Crystal	Space group	System	Theory	Remark	Result
Y₅Sb₂Te₂	No. 64	-	r2SCAN+rVV10	-	Y 4d projected DOS at the Fermi level (states/eV per Y atom) 1.04; Sb 5s projected DOS at the Fermi level (states/eV per Sb atom) 0.011; Sb 5p projected DOS at the Fermi level (states/eV per Sb atom) 0.10; Te 5s projected DOS at the Fermi level (states/eV per Te atom) 0.006; Te 5p projected DOS at the Fermi level (states/eV per Te atom) 0.060
La5AuGe3	P-62m	-	r2SCAN meta-GGA	-	average partial charge on lanthanum by Bader partitioning 1.28 e; average partial charge on gold by Bader partitioning -1.03 e; average partial charge on germanium by Bader partitioning -1.80 e
TaMo3	Fm-3m	-	rev-vdW-DF2	without LO-TO splitting	highest optical phonon frequency at Γ 231 cm⁻¹
Sr2VO(PO4)2	Cc	-	r2SCAN+U	-	enthalpy of formation -3.00 eV per atom
ScNi₄Co	No. 216	-	SevenNet-l3i5 (machine-learned potential)	without LO-TO splitting	highest optical phonon frequency at Γ 385 cm⁻¹
Ba₂AlNbO₆	No. 225	under biaxial strain of +2% in the (111) plane, other dimensions fixed	r2SCAN meta-GGA	-	computed direct gap E_g,dir 3.300 eV
CoNiZnSi	No. 216	-	HSE06 hybrid DFT	doubtful	net magnetic moment μ 0.39 μB per atom
NiPtCu	No. 44	-	r2SCAN meta-GGA	-	plasma energy 5.75 eV; √⟨v_F²⟩ 4.73 ×10⁵ m/s; figure of merit ρ_0λ 9.25 ×10⁻¹⁶ Ω m²; lowest plasma frequency ω_p 5.36 eV; maximum plasma frequency 6.30 eV; resistivity scaling figure of merit ρλ for the best axis 7.17 ×10⁻¹⁶ Ω m²
hcp Lu (0001) on cubic ZrO₂ (111)	-	-	r2SCAN+rVV10	this method failed a lab check: work of separation	work of separation (WoS) 2.47 J/m^2
Ti₃RuCu₂	No. 123	-	r2SCAN meta-GGA	-	(ρλ)_max (worst transport axis) 31.8 ×10⁻¹⁶ Ω m²; spin polarization P of the electric current -29 %
Ca3LaY3O9	R3	-	r2SCAN+D3(BJ)-ATM	doubtful: it includes the strain energy of another functional's geometry	enthalpy of formation -3.51 eV per atom
Bi₂FeInO₆	No. 146	-	r2SCAN+U	-	effective mass of holes in the a–b plane 2.8 mₑ; m_h* along c 6.7 mₑ
Na₅CeS₄	No. 71	-	r2SCAN+rVV10	-	average partial charge on sodium by Bader partitioning 0.84 e; average partial charge on cerium by Bader partitioning 1.87 e; average partial charge on sulfur by Bader partitioning -1.51 e
InGaZnO₄	No. 10	Va_O–Sn_Ga pair, modeled as an ordered alloy	HSE06 hybrid DFT	-	binding energy (energy cost of separating the pair) for Sn_Ga (q = +1) + Va_O (q = +2) -> (Sn_Ga–Va_O) (q = +3) -1.62 eV; binding energy (energy cost of separating the pair) for Sn_Ga (q = +1) + Va_O (q = 0) -> (Sn_Ga–Va_O) (q = +1) 1.22 eV
Sn₃TeS₈	No. 166	-	r2SCAN and r2SCAN+rVV10	-	clamped-ion dielectric permittivity ε(∞) 8.21; ionic contribution to the dielectric constant 17.3; index of refraction (n) 2.87; birefringence 0.836; normal-incidence reflectivity from ε_∞ 0.233; optical polarizability 48.0 Å³ per formula unit
La₆Au₃N	No. 14	-	r2SCAN meta-GGA	-	d_NN(La–N) 2.53 angstrom; d_NN(La–Au) 3.03 angstrom